DFT results

r²SCAN gives Cu2NiGeSe4 [C2] an electrons per atom (filled shells, Cu 3d) of 9.7, a band centre from the Fermi level (filled shells, Cu 3d) of -2.31 eV, an electrons per atom (filled shells, Ni 3d) of 8.6, a band centre from the Fermi level (filled shells, Ni 3d) of -2.61 eV, an electrons per atom (filled shells, Ge 4s) of 1.4 and a band centre from the Fermi level (filled shells, Ge 4s) of -10.01 eV.
r²SCAN predicts that SrCu9Ge4 [I4/mcm] has an electrons per atom (filled shells, Cu 3d) of 9.7, a band centre from the Fermi level (filled shells, Cu 3d) of -3.49 eV, an electrons per atom (filled shells, Ge 4s) of 1.6, a band centre from the Fermi level (filled shells, Ge 4s) of -9.22 eV, an electrons per atom (filled shells, Ge 4p) of 3.5 and a band centre from the Fermi level (filled shells, Ge 4p) of -3.90 eV.
r2SCAN+rVV10 predicts that RaCuCmSe3 [Cmcm] has an electrons per atom (filled shells, Cu 3d) of 9.8, a band centre from the valence band top (filled shells, Cu 3d) of -1.70 eV, an electrons per atom (filled shells, Cm 6d) of 2.0, an electrons per atom (filled shells, Cm 5f) of 7.2, a band centre from the valence band top (filled shells, Cm 5f) of -2.87 eV and an electrons per atom (filled shells, Se 4p) of 4.9.
r²SCAN predicts that Al5Si [Cm] has an electrons per atom (filled shells, Al 3p) of 2.0, a band centre from the Fermi level (filled shells, Al 3p) of -4.80 eV, an electrons per atom (filled shells, Si 3p) of 2.6 and a band centre from the Fermi level (filled shells, Si 3p) of -4.43 eV.
r²SCAN gives Mn2Pd3Cu2 [C2/m] an electrons per atom (filled shells, Mn 3d) of 5.4, a band centre from the Fermi level (filled shells, Mn 3d) of -3.36 eV, an electrons per atom (filled shells, Pd 4d) of 9.4, a band centre from the Fermi level (filled shells, Pd 4d) of -3.20 eV, an electrons per atom (filled shells, Cu 3d) of 9.8 and a band centre from the Fermi level (filled shells, Cu 3d) of -2.68 eV.
r2SCAN+rVV10 gives La6As5 [C2/m] an electrons per atom (filled shells, La 5d) of 2.0, an electrons per atom (filled shells, La 4f) of 0.1, a band centre from the Fermi level (filled shells, La 4f) of -2.06 eV, an electrons per atom (filled shells, As 4s) of 1.5, a band centre from the Fermi level (filled shells, As 4s) of -10.36 eV and an electrons per atom (filled shells, As 4p) of 3.8.
r²SCAN gives CuScSnS3 [Cmcm] an electrons per atom (filled shells, Cu 3d) of 9.7, a band centre from the valence band top (filled shells, Cu 3d) of -2.47 eV, an electrons per atom (filled shells, Sc 3d) of 1.7, an electrons per atom (filled shells, Sn 5s) of 1.9, a band centre from the valence band top (filled shells, Sn 5s) of -5.92 eV and an electrons per atom (filled shells, Sn 5p) of 1.5.
r²SCAN gives Sc4Ir3Ag [P4/mmm] an electrons per atom (filled shells, Sc 3d) of 1.9, a band centre from the Fermi level (filled shells, Sc 3d) of -2.77 eV, an electrons per atom (filled shells, Ir 5d) of 8.1, a band centre from the Fermi level (filled shells, Ir 5d) of -3.12 eV, an electrons per atom (filled shells, Ag 4d) of 9.8 and a band centre from the Fermi level (filled shells, Ag 4d) of -5.34 eV.
r²SCAN predicts that Cs3HgCd2F9 [P-3m1] has an electrons per atom (filled shells, Cs 5p) of 6.0, a band centre from the valence band top (filled shells, Cs 5p) of -5.54 eV, an electrons per atom (filled shells, Hg 5d) of 9.9, a band centre from the valence band top (filled shells, Hg 5d) of -3.96 eV, an electrons per atom (filled shells, Cd 4d) of 9.9 and a band centre from the valence band top (filled shells, Cd 4d) of -5.56 eV.
r2SCAN+rVV10 gives Rb2HgPdCl6 [I4/mmm] an electrons per atom (filled shells, Cl 3p) of 5.6 and a band centre from the valence band top (filled shells, Cl 3p) of -2.91 eV.
r²SCAN gives Pd4InSn12 [Im-3] an electrons per atom (filled shells, Sn 5s) of 1.5, a band centre from the Fermi level (filled shells, Sn 5s) of -6.88 eV, an electrons per atom (filled shells, Sn 5p) of 2.4 and a band centre from the Fermi level (filled shells, Sn 5p) of -2.75 eV.
r²SCAN gives KBa2AcF8 [I-4m2] an electrons per atom (filled shells, K 3p) of 6.0, a band centre from the valence band top (filled shells, K 3p) of -8.91 eV, an electrons per atom (filled shells, Ba 5p) of 5.9, a band centre from the valence band top (filled shells, Ba 5p) of -8.03 eV, an electrons per atom (filled shells, Ac 6d) of 0.9 and a band centre from the valence band top (filled shells, Ac 6d) of -1.31 eV.